Crystal, Symmetry, Case, Functional, Remark, Result
CuSbS2, "C2/c, #15", -, r2SCAN meta-GGA, -, density of states within about 0.2 eV of the Fermi level 0.179 states/eV per atom
ordered Sr0.5Ca0.5MgSn, "P3m1, #156", electrons, HSE06 with spin–orbit coupling, -, highest power factor over relaxation time (300 K) 4.8 ×10¹⁰ W/(m K² s); highest power factor over relaxation time (600 K) 17 ×10¹⁰ W/(m K² s); highest power factor over relaxation time (900 K) 34 ×10¹⁰ W/(m K² s)
LaPdTl, "P-62m, #189", -, r2SCAN meta-GGA, -, highest phonon frequency 142 cm-1; mean phonon frequency 85 cm-1; Debye temperature of the mean phonon frequency 163 K; widest phonon gap 0 cm-1; zero point energy 15.8 meV/atom; isochoric specific heat at 298 K 0.164 J/(g K)
ordered Zn0.5Hg0.5C2N2Se1.5S0.5, "P1, #1", -, MACE-MPA-0 (machine-learned potential), doubtful: it relaxed to a cell whose proportions differ from the given one's by over 8%, lowest optical phonon at the zone centre (negative if imaginary) 30.54 cm⁻¹